Simulation summary

formula  space group  theory  relative coherence contribution to the lattice thermal conductivity at 300 K (r2SCAN) [%]  max-to-min anisotropy ratio of the phonon thermal conductivity at 300 K from r²SCAN BTE calculations  minimum principal component of κ$_{ph}$(300 K) from the BTE at the r²SCAN level [W/(m K)]  mean phonon Γ/ω (r2SCAN, 300 K) [%]  κ$_{l}$,avg (300 K, phonon BTE, r2SCAN) [W/(m K)]
Mg2CdV2O8  Cmce  Boltzmann equation in r²SCAN  12  1.21  3.73  2.4  4.08